- tetragonal BiGa4Sb3 in No. 107: rVV10 wavenumber of the lowest-lying optical phonon at the Brillouin zone centre (negative if imaginary) 41.91 cm⁻¹
- orthorhombic CuRb3I2 in No. 71, +0.5% (001) biaxial strain: LDA+U wavenumber of the lowest-lying optical phonon at the Brillouin zone centre (negative if imaginary) 33.17 cm⁻¹
- tetragonal Pb2Ru in No. 140, under 1.5 GPa pressure: PET-MAD-S 1.6 (machine-learned potential) wavenumber of the lowest-lying optical phonon at the Brillouin zone centre (negative if imaginary) 54.49 cm⁻¹
- Ag2GeS3 in Cc: PET-OMAD-S (machine-learned potential) wavenumber of the lowest-lying optical phonon at the Brillouin zone centre (negative if imaginary) 28.55 cm⁻¹